With PBEsol, we obtain for ordered GaAs$_{0.75}$P$_{0.25}$ [P$\bar{4}$3m, cubic] a unit cell volume (8 atoms) of 175.9 Å³ and a volume per atom of 21.99 Å³.